First-principles data

BiBa3As (Cmmm) was studied in r2SCAN+rVV10, where its energy above hull equals 98 meV/atom, its cohesive energy equals 3.63 eV/atom, its states at Fermi level equals 0.014 per eV per atom, its unenhanced Sommerfeld coefficient equals 0.15 mJ/(mol K²), its density equals 5.29 g/cm³ and its formation energy with spin-orbit coupling equals -1.172 eV/atom.

Within r²SCAN, RhRuLaB2 (F222) is found to have an energy above hull of 0.0 meV/atom, a cohesive energy of 6.33 eV/atom, a states at Fermi level of 0.25 per eV per atom, an unenhanced Sommerfeld coefficient of 2.90 mJ/(mol K²) and a density of 8.00 g/cm³.